Computed values

According to r2SCAN, Hf5NbSi4 (space group P4/m) (remark: metallic, and in good metals electrons carry most of the heat) has a K/μ of 1.44, a longitudinal speed of sound of 5.43 km s⁻¹, a vt of 3.26 km s⁻¹, an average acoustic velocity of 3.61 km s⁻¹, a Debye characteristic temperature of 413 K and a minimum lattice thermal conductivity of 0.98 W/(m·K).

According to r2SCAN, monoclinic Cu2SiS3 has an a-axis lattice thermal conductivity at room temperature (r2SCAN, phonon BTE) of 4.90 W/(m·K), a b-axis κl at room temperature obtained by solving the BTE with the r²SCAN functional of 4.23 W/(m·K), a lattice contribution to the c-axis thermal conductivity at room temperature from Boltzmann transport theory at the r2SCAN level of 4.70 W/(m·K), a Λ at κ_cum/κL = 0.5 (r2SCAN phonon BTE, 300 K) of 122.5 nm, a Tr(κL)/3 of the isotopically pure material at room temperature (BTE, r2SCAN functional) of 4.56 W/(m·K) and a proportion of heat-carrying phonon scattering due to four-phonon interactions in an r2SCAN BTE calculation at room temperature of 13.2 %. In experiments on it, the thermal conductivity is 1.2 W/(m K) (low-temperature allotrope, polycrystal, 298 K).

At the r²SCAN+rVV10 shifted to the HSE06 gap level, ScAgLa2Se5 (space group Cmc21) shows an index of refraction along a at a wavelength of 589 nm of 3.23, a refractive index along the b axis at 589 nm of 3.43 and a RI at 589 nm (along c) of 3.28.

According to r2SCAN, Ir5Zr2MgB2 (space group P4/mbm) has a formation energy of -0.81 eV atom⁻¹.

According to r2SCAN, CeLa3O4Se3 (space group Amm2) has a bare plasma frequency ωpl of 0.53 eV, a vF,rms of 1.59 ×10⁵ m/s, a ρλ of 481 ×10⁻¹⁶ Ω m², a lowest Drude plasma frequency of 0.14 eV, a maximum Drude plasma frequency of 0.89 eV and a ρλ along the most favorable axis of 200 ×10⁻¹⁶ Ω m².

According to r²SCAN with HSE06 band edges, a vacant O site (Va_O) in double perovskite NbInBa2O6 (optimal growth conditions for forming the defect) (remark: further charges may be stable) has a ΔEf(q = +2) with the Fermi energy at the VBM of -4.47 eV, a ΔEf(q = +1) with the Fermi energy at the VBM of -1.41 eV, a ΔEf(q = 0) with the Fermi energy at the VBM of 1.66 eV, a ΔEf(q = -1) with the Fermi energy at the VBM of 6.08 eV and a ΔEf(q = -2) with the Fermi energy at the VBM of 10.82 eV.

According to r²SCAN+rVV10, AgHgSI (space group P212121) has a conduction-band effective mass of 0.30 mₑ.

According to r2SCAN, BiAl5Ga5Sb7As2 (space group P1) has a K0 of 57 GPa.

At the r2SCAN level, Mo2YN5 (space group C2/c) shows an average volume per atom of 10.8 Å3/atom.

According to r2SCAN, CuNi (space group R-3m) has a total magnetic moment per atom of 0.00 μB/atom.

According to r2SCAN, the (211) facet of cubic double perovskite BiBaO3 (terminated by half a plane of BaBiO over 2 O) has an E_vac − EF of 3.53 eV.

According to strained cells' stresses (r²SCAN+rVV10), tetradymite (Bi2Te2S) has an input longitudinal modulus for the AMSET calculation of 55 GPa.

At the PBEsol level, Ba4Y3LuO10 (space group Cm) (-2% biaxial strain in the (010) plane) shows an average volume per atom of 17.6 Å3/atom.

According to PBEsol, AuYSTe (space group R-3m) has an elastic constant C13 of 51.41 GPa, an elastic constant C33 of 101.9 GPa, an elastic constant C44 of 11.91 GPa, a Poisson's ratio (Voigt–Reuss–Hill average) of 0.410, a longitudinal acoustic velocity (polycrystalline average) of 3.426 km s⁻¹ and a polycrystalline transverse sound velocity of 1.336 km s⁻¹.

According to r²SCAN+U, MnBa2F7 (space group P21) (remark: the magnetic order is undecided) has a largest local moment of 3.26 Bohr magnetons, a saturation magnetic polarisation Js of 0.29 T and an E(lowest non-FM order) − E(FM) of 0.0 meV per magnetic atom.

At the HSE06 level, AlNaO2 (space group Pbca) shows a calculated band gap of 5.71 eV.

At the WC level, Cs2SrF4 (space group I4/mmm) (+1% biaxial strain in the (001) plane) shows a calculated Eg (direct) of 5.763 eV.

According to r2SCAN, the (103) facet of Cu2Pd3Co (space group P4/mmm) (terminated by Cu2Pd3Co over Cu2Pd3Co) has a local magnetic moment of the topmost Co atoms of 2.26 Bohr magnetons.

At the PET-OMat-S (machine-learned potential) level, InMnCo2 (space group Fm-3m) shows a frequency of the lowest Γ-point optical mode (negative values denote imaginary frequencies) of 192.2 cm⁻¹.

According to r2SCAN, Cs2MgSe2O6 (space group R-3m) has a r²SCAN energy gap without spin-orbit interaction of 5.06 eV.

According to WC, Zn2Si2Bi3Sb (space group C2) (remark: doubtful: it includes the strain energy of another functional's geometry) has a formation energy of 0.19 eV atom⁻¹.

At the r2SCAN level, PuAcCs2O6 (space group Fm-3m) shows a NN Pu–O separation of 2.02 Å, a NN Ac–O separation of 2.51 Å and a NN Cs–O separation of 3.21 Å.

At the HSE06 level, Ta2ZrMoP4 (space group Pmm2) shows a DOS within ~0.2 eV of EF of 0.164 states/eV per atom.

At the r2SCAN level, Co4YCaGe4 (space group P4/mmm) shows a real permittivity ε′ at 633 nm of 1.2 and an imaginary part of the dielectric constant at a wavelength of 633 nm of 13.

According to PBEsol+D3(BJ), C18H14O2S2 (space group P-1) has a calculated band gap of 0.81 eV.

According to r2SCAN, MgLa2H8 (space group Immm) has an average volume per atom of 10.7 Å3/atom.

According to r2SCAN, InFe2Th2 (space group Cmmm) has a main component Vzz of the EFG tensor at In of -10.1 ×10²¹ V/m², a quadrupole asymmetry parameter for indium of 0.41, a magnitude of the In quadrupole coupling constant of 189 MHz and a highest ν_NQR(In) of 31.1 MHz.

At the r²SCAN+rVV10 level, Fe(SCN)2 (space group C2/m) shows a layer exfoliation energy of 14.6 meV/Å² and an E_exf (no vdW term) of 3.43 meV/Å².

According to r²SCAN+rVV10 with HSE06 band edges, the orthorhombic MgB7(001)/hexagonal MoTe2(0001) interface has an Ev(MgB7) - Ev(MoTe2) of -0.807 eV and an Ec(MgB7) - Ec(MoTe2) of 0.138 eV.

At the PBEsol level, orthorhombic GaLaO3 (+3.6% shear deformation between [100] and [010]) shows a strain energy of 4.462 meV per atom and a shearing stress (τ) of 3.344 GPa.

According to r2SCAN, a Ga–Ga defect pair (Ga_Cd–Ga_Cd) in CdTe has a metastable (2+/1+) CTL above the VBM of 1.01 eV and a metastable (1+/0) CTL above the VBM of 1.11 eV.

According to HSE06, AuPtSr4 (space group P4/mmm) has a DOS within ~0.2 eV of EF of 0.390 states/eV per atom, a G_Hill of 9.93 GPa, a Hill Young's modulus EH of 26.78 GPa, an elastic constant C11 of 44.16 GPa, an elastic constant C12 of 34.60 GPa and an elastic constant C13 of 10.15 GPa.